Simulation summary

When KGaCl4 (space group #62) is calculated with r2SCAN+rVV10, the pressure derivative of the band gap is 21.2 meV/GPa, the calculated volumetric deformation potential of the energy gap is -0.31 eV, the calculated hydrostatic deformation potential of the lowest direct gap (dE/d ln V) is -0.31 eV and the K is 14.8 GPa.

When MgSe2O7 (space group P-1) is calculated with DFT (r2SCAN), the pressure derivative of the band gap is 91.4 meV/GPa, the calculated volumetric deformation potential of the energy gap is -2.17 eV, the calculated hydrostatic deformation potential of the lowest direct gap (dE/d ln V) is -2.17 eV and the K is 23.8 GPa.

When Ca2LaRuO6 (space group #2) is calculated with DFT (r2SCAN), the pressure derivative of the band gap is -9.9 meV/GPa, the calculated volumetric deformation potential of the energy gap is 1.39 eV, the calculated hydrostatic deformation potential of the lowest direct gap (dE/d ln V) is 1.37 eV, the relative change in magnetic moment per unit volumetric strain, (dM/M)/(dV/V) is 0.10 and the K is 141 GPa.

When SrZnF4 (space group #140) is calculated with DFT (r2SCAN), the pressure derivative of the band gap is 41.5 meV/GPa, the calculated volumetric deformation potential of the energy gap is -2.91 eV, the calculated hydrostatic deformation potential of the lowest direct gap (dE/d ln V) is -2.44 eV and the K is 70.0 GPa.

We ran DFT (r2SCAN) on Cs2RuO4 (space group Pnma) and found that its pressure derivative of the band gap is -8.5 meV/GPa, its calculated volumetric deformation potential of the energy gap is 0.19 eV, its calculated hydrostatic deformation potential of the lowest direct gap (dE/d ln V) is 0.17 eV, its relative change in magnetic moment per unit volumetric strain, (dM/M)/(dV/V) is 0.03 and its K is 22.9 GPa.

When InMoSbO6 (space group #102) is calculated with DFT (r2SCAN), the pressure derivative of the band gap is -3.8 meV/GPa, the calculated volumetric deformation potential of the energy gap is 0.79 eV, the calculated hydrostatic deformation potential of the lowest direct gap (dE/d ln V) is 1.01 eV, the relative change in magnetic moment per unit volumetric strain, (dM/M)/(dV/V) is 0.16 and the K is 208 GPa.

We ran DFT (r2SCAN) on Ca2CuWO6 (space group #14) and found that its pressure derivative of the band gap is -13.0 meV/GPa, its calculated volumetric deformation potential of the energy gap is 1.90 eV, its calculated hydrostatic deformation potential of the lowest direct gap (dE/d ln V) is 1.73 eV, its relative change in magnetic moment per unit volumetric strain, (dM/M)/(dV/V) is -0.04 and its K is 146 GPa.

We ran r2SCAN+rVV10 on YbOCl (space group #166) and found that its pressure derivative of the band gap is -9.4 meV/GPa, its calculated volumetric deformation potential of the energy gap is 0.34 eV, its calculated hydrostatic deformation potential of the lowest direct gap (dE/d ln V) is 0.37 eV, its relative change in magnetic moment per unit volumetric strain, (dM/M)/(dV/V) is 0.01 and its K is 35.7 GPa.

When BaCe2MnS5 (space group #140) is calculated with DFT (r2SCAN), the pressure derivative of the band gap is -59.2 meV/GPa, the calculated volumetric deformation potential of the energy gap is 3.48 eV, the calculated hydrostatic deformation potential of the lowest direct gap (dE/d ln V) is 3.48 eV, the relative change in magnetic moment per unit volumetric strain, (dM/M)/(dV/V) is 0.12 and the K is 58.8 GPa.

When Ba2MnTiO6 (space group #166) is calculated with r2SCAN+U, the pressure derivative of the band gap is 47.9 meV/GPa, the calculated volumetric deformation potential of the energy gap is -6.69 eV, the calculated hydrostatic deformation potential of the lowest direct gap (dE/d ln V) is -6.59 eV, the relative change in magnetic moment per unit volumetric strain, (dM/M)/(dV/V) is 0.48 and the K is 140 GPa.

We ran r2SCAN+U on Sr3NiScO6 (space group C2/c) and found that its pressure derivative of the band gap is -0.2 meV/GPa, its calculated volumetric deformation potential of the energy gap is 0.02 eV, its calculated hydrostatic deformation potential of the lowest direct gap (dE/d ln V) is -0.03 eV, its relative change in magnetic moment per unit volumetric strain, (dM/M)/(dV/V) is 0.91 and its K is 121 GPa.

We ran r2SCAN+U on double perovskite La2CoFeO6 (space group #148) and found that its pressure derivative of the band gap is 1.4 meV/GPa, its calculated volumetric deformation potential of the energy gap is -0.25 eV, its calculated hydrostatic deformation potential of the lowest direct gap (dE/d ln V) is -0.15 eV, its relative change in magnetic moment per unit volumetric strain, (dM/M)/(dV/V) is 0.69 and its K is 180 GPa.

When C13H21ClO4 (space group #2) is calculated with r2SCAN+rVV10, the pressure derivative of the band gap is -51.2 meV/GPa, the calculated volumetric deformation potential of the energy gap is 0.56 eV, the calculated hydrostatic deformation potential of the lowest direct gap (dE/d ln V) is 0.56 eV and the K is 11.0 GPa.

When C6H9N3O5S (space group Cc) is calculated with r2SCAN+rVV10, the pressure derivative of the band gap is -56.8 meV/GPa, the calculated volumetric deformation potential of the energy gap is 1.16 eV, the calculated hydrostatic deformation potential of the lowest direct gap (dE/d ln V) is 1.11 eV and the K is 20.4 GPa.

We ran DFT (r2SCAN) on Sc3Au3Sb4 (space group #220) and found that its pressure derivative of the band gap is -1.7 meV/GPa, its calculated volumetric deformation potential of the energy gap is 0.15 eV, its calculated hydrostatic deformation potential of the lowest direct gap (dE/d ln V) is -1.18 eV and its K is 90.4 GPa.

We ran DFT (r2SCAN) on Ba2Ag2F7 (space group #12) and found that its pressure derivative of the band gap is -20.6 meV/GPa, its calculated volumetric deformation potential of the energy gap is 0.79 eV, its calculated hydrostatic deformation potential of the lowest direct gap (dE/d ln V) is 0.84 eV, its relative change in magnetic moment per unit volumetric strain, (dM/M)/(dV/V) is 0.12 and its K is 38.5 GPa.